{"formula": "Sr2Ag2TeSBr2", "sg": "Imma", "xc": "HSE06 hybrid DFT", "unit cell volume (Z = 4) [Å³]": 865.1, "volume per atom [Å³]": 27.03}
{"formula": "BaTiN₂", "sg": "P4/nmm, No. 129", "xc": "r2SCAN meta-GGA", "unit cell volume [Å³]": 127.7, "number of atoms in the cell": 8, "volume per atom [Å³]": 15.96}
{"formula": "Si₂O(PO₄)₂", "sg": "I4/m, No. 87", "xc": "r2SCAN meta-GGA", "unit cell volume [Å³]": 367.9, "number of atoms in the cell": 26, "volume per atom [Å³]": 14.15}
{"formula": "melilite-type Ca₂ZnSi₂O₇", "xc": "r2SCAN+D3", "unit cell volume (24 atoms) [Å³]": 300.7, "volume per atom [Å³]": 12.53}
{"formula": "LaAl₂C₂", "sg": "P-3m1, No. 164", "xc": "DFT (PBEsol)", "unit cell volume (5 atoms) [Å³]": 68.88}
{"formula": "Sc3ZrSn2C2", "sg": "P3m1", "xc": "r2SCAN meta-GGA", "unit cell volume (8 atoms) [Å³]": 145.4}
{"formula": "CrMnTe2", "sg": "R3m", "xc": "MACE-MPA-0 (machine-learned potential)", "unit cell volume (hexagonal axes) [Å³]": 382.4, "number of atoms in the cell": 12}
{"formula": "CuZr₁₅O₃₂", "sg": "P1, No. 1", "xc": "r2SCAN meta-GGA", "unit cell volume (48 atoms) [Å³]": 539.0, "volume per atom [Å³]": 11.23}
{"formula": "SnSi3Ge4", "sg": "P3m1", "xc": "PET-OMAD-S (machine-learned potential)", "unit cell volume [Å³]": 183.7, "number of formula units Z": 1, "volume per atom [Å³]": 22.96}
{"formula": "gallium arsenate", "sg": "I4₁/amd, No. 141", "xc": "DFT (PBEsol)", "unit cell volume (24 atoms) [Å³]": 250.6, "volume per atom [Å³]": 10.44}
{"formula": "C₁₆H₁₇BrO₄", "sg": "P2₁, No. 4", "xc": "r2SCAN+rVV10", "unit cell volume (76 atoms) [Å³]": 760.8}
{"formula": "Ta5W11", "sg": "Pm", "xc": "r2SCAN meta-GGA", "unit cell volume (16 atoms) [Å³]": 262.7}